Calculated properties

| Compound | Symmetry | System | Method | Remark | Result |
|---|---|---|---|---|---|
| orthorhombic Ni3Sc2Ti | Immm | - | r²SCAN | - | DOS at the Fermi level 0.54 per eV per atom |
| rhombohedral Cl8In3Na3V | R-3m | - | r2SCAN+U+rVV10 | - | in-plane (ab) electron effective mass 0.58 m_0; m_e* along c 0.77 m_0 |
| a-Sn0.68Zn0.32Ox | - | - | r2SCAN+rVV10 | a learned potential made the glass; this method failed its lab check; its conductivities tend to be low | κ_AF at 100 K 0.433 W/(m K); κ_AF at 150 K 0.575 W/(m K); κ_AF at 200 K 0.673 W/(m K); κ_AF at 250 K 0.742 W/(m K); κ_AF at 400 K 0.849 W/(m K); κ_AF at 500 K 0.882 W/(m K) |
| orthorhombic CEu2GeIr2 | Immm | Mössbauer signal from 193Ir nuclei | r²SCAN | - | Ir Mössbauer isomer shift with respect to iridium metal 1.23 mm/s |
| alpha-O9P2Zr2 | C2/m | electron carriers | HSE06 with spin–orbit coupling | - | Seebeck coefficient at 900 K and a carrier concentration of 1e+18 cm⁻³ -741 μV K⁻¹; Seebeck coefficient at 900 K and a carrier concentration of 1e+19 cm⁻³ -543 μV K⁻¹; Seebeck coefficient at 900 K and a carrier concentration of 1e+20 cm⁻³ -345 μV K⁻¹; Seebeck coefficient at 900 K and a carrier concentration of 1e+21 cm⁻³ -152 μV K⁻¹ |
| monoclinic Au6InMg3 | P2_1/m | - | r²SCAN | - | principal EFG component V_zz at the In site -4.98 ×10²¹ V/m²; EFG asymmetry parameter η at the In site 0.48; magnitude of the In quadrupole coupling constant 92.9 MHz; highest-frequency In NQR line 15.2 MHz |
| TlSe-type InSe2Tl | - | - | HSE06 with spin–orbit coupling | - | undoped electrical conductivity over relaxation time along the a axis at 600 K 0.00064 ×10¹⁸ per Ω m s; undoped electrical conductivity over relaxation time along the a axis at 900 K 0.020 ×10¹⁸ per Ω m s; c-axis electrical conductivity per relaxation time σ/τ of the undoped material at 600 K 0.00047 ×10¹⁸ per Ω m s; c-axis electrical conductivity per relaxation time σ/τ of the undoped material at 900 K 0.017 ×10¹⁸ per Ω m s |
| orthorhombic Cu3Ga2La3 | Cmcm | - | r²SCAN | - | width of the hyperbolic region 0.00 eV; absorptive part ε_2 of the interband dielectric function averaged from 800 to 2500 nm 45 |
| orthorhombic Au2BaP4 | Fddd | silicon substituting for phosphorus, at the defect's most favorable μ limit | r2SCAN with HSE06 band edges | - | defect formation energy ΔH_D,q (q = +1, E_F = E_V) 1.33 eV; defect formation energy ΔH_D,q (q = 0, E_F = E_V) 1.17 eV; defect formation energy ΔH_D,q (q = -1, E_F = E_V) 1.44 eV |
| monoclinic Br5ILi2Te | Cm | +2% strain along [100], no Poisson relaxation | HSE06+D3 | - | calculated min. direct gap 2.830 eV; E(ε) − E(0) 1.131 meV atom⁻¹; stress along the uniaxial loading direction (positive for tension) 0.618 GPa |
| Ag2TeS3 | Cc | - | r²SCAN | - | formation energy from the elements -0.10 eV/atom |
| Pb2SnSTe2 | P3m1 | - | PBEsol | - | mean atomic volume 29.8 Å^3/atom |
| RbReO4 | I41/a | - | r²SCAN | without LO-TO splitting | ω_max(Γ) 999 cm-1 |
| (InxGd1−x)2O3 (x = 0.75) | Ia-3 | substitutionally disordered alloy | HSE06 | - | calculated E_gap 3.15 eV |
| tetragonal CrMo2W | P4mm | (110) facet, slab thickness = 4.3 Å | r²SCAN | - | electron work function 4.54 eV |
| triclinic C15H11AgCl3N5O3 | P-1 | - | r2SCAN+rVV10 | - | elastic constant C24 0.1 GPa; elastic constant C25 -5.9 GPa; elastic constant C26 5.8 GPa; elastic constant C34 10.2 GPa; elastic constant C35 -14.4 GPa; elastic constant C36 -3.6 GPa |